formula	space group	system	functional	remark	surface energy [J/m2]
ordered In0.25Ga0.75As	P-43m, No. 215	(331) facet	r2SCAN+rVV10	may be polar	0.95
Sc2Ti2N3	C2/m, No. 12	(11-3) facet	r2SCAN	-	1.46
PbZr3O7	P21/m	(101) surface, ending in O over PbZr	r2SCAN	-	0.87
ZrTi4Ir	C2/m, No. 12	(100) facet, t_film = 16.1 Å	HSE03	doubtful: it includes the strain energy of another functional's geometry	2.40
Cs3SbTe4	Pnma	(011) surface	r2SCAN+rVV10	-	0.23
HfAu4In	C2/m, No. 12	(001) facet, top layer half a plane of In, then Au	r2SCAN	-	0.90
Ag4CdIn	F-43m, No. 216	(110) facet	r2SCAN	perhaps lowered by a distortion	0.61
Zn3Be2S5	P21, No. 4	(102) facet	r2SCAN	-	0.54
tetragonal double perovskite strontium zinc tungstate	-	(101) facet, top layer half a plane of Zn, then O	r2SCAN	-	1.06
Li5MgIn2	I4/mmm, No. 139	(103) facet	r2SCAN	-	0.66
GaAl4P2As3	I-4m2	(100) surface, 4.0 Å film	r2SCAN	-	0.71
mitrofanovite Pt3Te4	-	(11-20) facet, t_film = 10.0 Å	PET-MAD-S 1.6 (machine-learned potential)	-	0.91
Sr(H2PO2)2	C2/c	(100) surface	r2SCAN	-	0.02
CaCu6O8	Fm-3m	(111) surface	r2SCAN	-	0.67
Mn6CoOs	Cmmm, No. 65	(010) facet	r2SCAN	-	2.20
MnFe6In3GaTiO18	P3, No. 143	(0001) facet	r2SCAN+U	may be polar	1.21
ReIr7	Fm-3m, No. 225	(211) facet	r2SCAN	-	3.07
ordered Sn0.25Ge0.75B3	Ima2, No. 46	(011) facet	r2SCAN	-	1.90
tricalcium magnesium disilicate	P21/c, No. 14	(10-2) facet	r2SCAN	-	1.23
Ca2CoSbO6	P21/c, No. 14	(10-1) facet, top layer 2 O, then O	r2SCAN+U	-	1.28
TaMnRu2	Fm-3m, No. 225	(111) facet	r2SCAN	-	2.87
NiTh2N3	Immm	(001) surface	r2SCAN+rVV10	-	1.63
MoCo2B4	Immm, No. 71	(011) facet, top layer half a plane of Mo, then Co	r2SCAN	-	3.41
LaYAgZn	P4mm	(110) surface, 5.1 Å film	PET-MAD-S 1.6 (machine-learned potential)	-	0.92
TiHfCN	P4/mmm, No. 123	(110) facet, t_film = 11.0 Å	PBEsol	-	1.71
MoGa2	Fddd, No. 70	(301) facet	r2SCAN	-	1.58
wurtzite BP	P63mc	(11-20) surface, ending in BP over BP	r2SCAN	-	1.73
Mg8Cd8Sn16P31N	P1, No. 1	(010) facet	r2SCAN	-	0.76
Y2Cu(SO4)2(TeO3)2	P-1	(010) surface, ending in O over O and Te	r2SCAN	-	0.35
copper(I) perrhenate	I41/a, No. 88	(110) facet	r2SCAN+U+rVV10	-	0.31
sodium chromate	R-3, No. 148	(11-20) facet, NM calculation	r2SCAN+U	-	0.32
cobalt arsenide	Pnma, No. 62	(011) facet, top layer As, then Co	r2SCAN	-	1.03